PET-OMAD-S (machine-learned potential) predicts that WTaN (P3m1) (remark: without LO-TO splitting) has a highest-frequency Γ mode without LO–TO splitting of 561 cm-1.